Calculated properties

1. Cs2RbYF6 (No. 225): DFT (r2SCAN) E above hull 11 meV atom⁻¹, atomization energy per atom 4.72 eV/atom, density 4.09 g cm⁻³
2. In2GaI5 (Cm): r2SCAN+rVV10 magnitude of the Ga quadrupole coupling constant 6.54 MHz, frequency of the uppermost Ga NQR line 3.45 MHz
3. TmFe2Si2 (No. 139): DFT (r2SCAN) plasma energy 4.05 eV, √⟨v_F²⟩ 5.79 ×10⁵ m/s, ρ·λ 20.1 ×10⁻¹⁶ Ω m², lowest free-carrier plasma energy 3.49 eV, Drude plasma energy (maximum over directions) 4.98 eV, resistivity–mean free path product along the best axis 14.8 ×10⁻¹⁶ Ω m²
4. SrCePt2As2 (No. 164): DFT (r2SCAN) d_NN(Pt–As) 2.49 angstrom, d_NN(Ce–Pt) 3.15 angstrom, d_NN(Sr–As) 3.29 angstrom
5. NbRhSi (Pnma): DFT (r2SCAN) stiffness coefficient c11 374 GPa, stiffness coefficient c12 185 GPa, stiffness coefficient c13 143 GPa, stiffness coefficient c22 344 GPa, stiffness coefficient c23 178 GPa, stiffness coefficient c33 424 GPa
6. NbWNi6 (Pmm2): DFT (r2SCAN) C_abs/V of a small sphere in water (400–700 nm) 7.4 μm²/μm³, C_abs/V of a small sphere in water (700–1350 nm) 2.9 μm²/μm³
7. RbCeCr2O8 (No. 12): r2SCAN+U n-type DOS effective mass 1.5 m_0, electron effective density of states (Nc) at 300 K 4.4e+19 per cm³, energy difference from the first conduction band to the next with the same spin 0.08 eV, opposite-spin CB edge relative to the overall CB minimum 0.16 eV, hole mass 7.4 m_0, density-of-states mass m_d* for holes 8.8 m_0
8. AgScCr2O8 (No. 119): DFT (r2SCAN) d_NN(Cr–O) 1.65 angstrom, d_NN(Sc–O) 2.20 angstrom, d_NN(Ag–O) 2.28 angstrom
9. C6H10CdN4O8S2 (No. 14): r2SCAN+rVV10 4d-projected electron count per Cd site in the occupied bands 10, occupied Cd 4d band center relative to the valence band maximum -5.96 eV, 2p-projected electron count per C site in the occupied bands 2.8, occupied C 2p band center relative to the valence band maximum -4.42 eV, 2p-projected electron count per O site in the occupied bands 4.9, occupied O 2p band center relative to the valence band maximum -3.08 eV
10. YPt5(11-20) (No. 191): DFT (r2SCAN) WF 4.96 eV
11. Ba2Br3Cl (No. 224): r2SCAN+rVV10 n-type DOS effective mass 1.8 m_0, electron effective density of states (Nc) at 300 K 6.1e+19 per cm³, splitting between the lowest and second-lowest conduction bands 0.00 eV, hole mass 1.1 m_0, density-of-states mass m_d* for holes 4.5 m_0, valence-band effective DOS at 300 K 2.4e+20 per cm³
12. Ti2Ir5AlB2 (No. 127): DFT (r2SCAN) average Bader volume of Ti 9.2 Å³, average Bader volume of Ir 18.5 Å³, average Bader volume of Al 4.3 Å³, average Bader volume of B 6.3 Å³